{"formula": "Ti2I3Cl3", "sg": "Pm", "xc": "r²SCAN+U+rVV10 shifted to the HSE06 gap", "calculated onset above band gap [eV]": 0.09, "onset of direct absorption at 10 per μm [eV]": 2.97, "direct absorption at 589 nm [per μm]": 0.00, "efficiency of an ideal solar cell 0.5 μm thick by direct absorption [%]": 14.1}
{"formula": "Tl4HgBr6", "sg": "P4/mnc", "xc": "r²SCAN+rVV10 shifted to the HSE06 gap", "calculated onset above band gap [eV]": 0.51, "onset of direct absorption at 10 per μm [eV]": 3.85, "direct absorption at 589 nm [per μm]": 0.00, "efficiency of an ideal solar cell 0.5 μm thick by direct absorption [%]": 4.1}
{"formula": "Bi2Cu2O2SeS", "sg": "#99", "xc": "r²SCAN shifted to the HSE06 gap + SOC", "calculated onset above band gap [eV]": 0.18, "onset of direct absorption at 10 per μm [eV]": 1.65, "direct absorption at 589 nm [per μm]": 31, "efficiency of an ideal solar cell 0.5 μm thick by direct absorption [%]": 24.8}
{"formula": "CsKGeTeS2", "sg": "#12", "xc": "r²SCAN+rVV10 shifted to the HSE06 gap", "calculated onset above band gap [eV]": 0.39, "onset of direct absorption at 10 per μm [eV]": 3.68, "direct absorption at 589 nm [per μm]": 0.00, "efficiency of an ideal solar cell 0.5 μm thick by direct absorption [%]": 6.3}
{"formula": "indium(III) selenide (In2Se3)", "sg": "#44", "xc": "r²SCAN+rVV10 shifted to the HSE06 gap", "calculated onset above band gap [eV]": 0.26, "onset of direct absorption at 10 per μm [eV]": 2.95, "direct absorption at 589 nm [per μm]": 3.7, "efficiency of an ideal solar cell 0.5 μm thick by direct absorption [%]": 24.2}
{"formula": "YAlIrO6", "sg": "P-31c", "xc": "r²SCAN shifted to the HSE06 gap", "calculated onset above band gap [eV]": 0.28, "onset of direct absorption at 10 per μm [eV]": 2.26, "direct absorption at 589 nm [per μm]": 2.4, "efficiency of an ideal solar cell 0.5 μm thick by direct absorption [%]": 18.6}
{"formula": "FrKAuSb", "sg": "#11", "xc": "r²SCAN+rVV10 shifted to the HSE06 gap", "calculated onset above band gap [eV]": 0.89, "onset of direct absorption at 10 per μm [eV]": 2.27, "direct absorption at 589 nm [per μm]": 2.9, "efficiency of an ideal solar cell 0.5 μm thick by direct absorption [%]": 17.0}
{"formula": "Cs3Tm3PuS8", "sg": "#166", "xc": "r²SCAN+rVV10 shifted to the HSE06 gap", "remark": "4f levels left out", "calculated onset above band gap [eV]": 0.20, "onset of direct absorption at 10 per μm [eV]": 3.99, "direct absorption at 589 nm [per μm]": 0.28, "efficiency of an ideal solar cell 0.5 μm thick by direct absorption [%]": 17.4}
{"formula": "SrAgSeF", "sg": "P4/nmm", "xc": "r²SCAN shifted to the HSE06 gap", "calculated onset above band gap [eV]": 0.03, "onset of direct absorption at 10 per μm [eV]": 3.63, "direct absorption at 589 nm [per μm]": 1.3, "efficiency of an ideal solar cell 0.5 μm thick by direct absorption [%]": 20.0}
{"formula": "Gd3CuSnS7", "sg": "#173", "xc": "r²SCAN shifted to the HSE06 gap", "calculated onset above band gap [eV]": 0.20, "onset of direct absorption at 10 per μm [eV]": 3.16, "direct absorption at 589 nm [per μm]": 0.00, "efficiency of an ideal solar cell 0.5 μm thick by direct absorption [%]": 7.5}
{"formula": "SrLaCuTe3", "sg": "#63", "xc": "r²SCAN+rVV10 shifted to the HSE06 gap", "calculated onset above band gap [eV]": 0.59, "onset of direct absorption at 10 per μm [eV]": 2.87, "direct absorption at 589 nm [per μm]": 3.0, "efficiency of an ideal solar cell 0.5 μm thick by direct absorption [%]": 15.9}
{"formula": "TaIrS4", "sg": "#31", "xc": "r²SCAN+rVV10 shifted to the HSE06 gap", "calculated onset above band gap [eV]": 0.09, "onset of direct absorption at 10 per μm [eV]": 1.63, "direct absorption at 589 nm [per μm]": 8.1, "efficiency of an ideal solar cell 0.5 μm thick by direct absorption [%]": 28.8}
{"formula": "MnTa2S6", "sg": "P-1", "xc": "r²SCAN+rVV10 shifted to the HSE06 gap", "calculated onset above band gap [eV]": 0.05, "onset of direct absorption at 10 per μm [eV]": 1.58, "direct absorption at 589 nm [per μm]": 24, "efficiency of an ideal solar cell 0.5 μm thick by direct absorption [%]": 23.8}
{"formula": "Rb4RhSbCl12", "sg": "#123", "xc": "r²SCAN+rVV10 shifted to the HSE06 gap", "calculated onset above band gap [eV]": 0.22, "onset of direct absorption at 10 per μm [eV]": 4.67, "direct absorption at 589 nm [per μm]": 0.00, "efficiency of an ideal solar cell 0.5 μm thick by direct absorption [%]": 19.4}
{"formula": "FrTcF6", "sg": "R-3m", "xc": "r²SCAN shifted to the HSE06 gap", "calculated onset above band gap [eV]": 0.08, "onset of direct absorption at 10 per μm [eV]": 5.37, "direct absorption at 589 nm [per μm]": 2.6, "efficiency of an ideal solar cell 0.5 μm thick by direct absorption [%]": 6.2}
{"formula": "SrZnPBr", "sg": "R-3m", "xc": "r²SCAN+rVV10 shifted to the HSE06 gap", "calculated onset above band gap [eV]": 0.79, "onset of direct absorption at 10 per μm [eV]": 3.12, "direct absorption at 589 nm [per μm]": 0.037, "efficiency of an ideal solar cell 0.5 μm thick by direct absorption [%]": 8.2}
{"formula": "MgMn4O8", "sg": "R-3m", "xc": "r²SCAN+U shifted to the HSE06 gap", "calculated onset above band gap [eV]": 0.79, "onset of direct absorption at 10 per μm [eV]": 3.83, "direct absorption at 589 nm [per μm]": 0.00, "efficiency of an ideal solar cell 0.5 μm thick by direct absorption [%]": 3.7}
{"formula": "LiBa2AgP2", "sg": "#187", "xc": "r²SCAN+rVV10 shifted to the HSE06 gap", "calculated onset above band gap [eV]": 0.52, "onset of direct absorption at 10 per μm [eV]": 2.19, "direct absorption at 589 nm [per μm]": 8.2, "efficiency of an ideal solar cell 0.5 μm thick by direct absorption [%]": 18.4}
{"formula": "trigonal GST-147", "xc": "r²SCAN+rVV10 shifted to the HSE06 gap", "calculated onset above band gap [eV]": 0.10, "onset of direct absorption at 10 per μm [eV]": 1.00, "direct absorption at 589 nm [per μm]": 120, "efficiency of an ideal solar cell 0.5 μm thick by direct absorption [%]": 14.3}
{"formula": "C13H12F3N5", "sg": "#2", "xc": "r²SCAN+rVV10 shifted to the HSE06 gap", "calculated onset above band gap [eV]": 0.00, "onset of direct absorption at 10 per μm [eV]": 3.54, "direct absorption at 589 nm [per μm]": 0.00, "efficiency of an ideal solar cell 0.5 μm thick by direct absorption [%]": 1.2}
{"formula": "Bi2MoSbO8", "sg": "#65", "xc": "r²SCAN+U shifted to the HSE06 gap", "calculated onset above band gap [eV]": 0.61, "onset of direct absorption at 10 per μm [eV]": 2.68, "direct absorption at 589 nm [per μm]": 0.00, "efficiency of an ideal solar cell 0.5 μm thick by direct absorption [%]": 11.7}
{"formula": "Bi2Sn3Se6", "sg": "R-3m", "xc": "r²SCAN+rVV10 shifted to the HSE06 gap", "calculated onset above band gap [eV]": 0.16, "direct absorption at 589 nm [per μm]": 59, "efficiency of an ideal solar cell 0.5 μm thick by direct absorption [%]": 10.8}
{"formula": "Sr3Mn2Cu2Sb4", "sg": "#164", "xc": "r²SCAN+rVV10 shifted to the HSE06 gap", "calculated onset above band gap [eV]": 1.10, "onset of direct absorption at 10 per μm [eV]": 2.17, "direct absorption at 589 nm [per μm]": 8.4, "efficiency of an ideal solar cell 0.5 μm thick by direct absorption [%]": 5.1}
{"formula": "Tl2UPu2S6", "sg": "#12", "xc": "r²SCAN+rVV10 shifted to the HSE06 gap", "calculated onset above band gap [eV]": 0.00, "onset of direct absorption at 10 per μm [eV]": 2.13, "efficiency of an ideal solar cell 0.5 μm thick by direct absorption [%]": 21.3}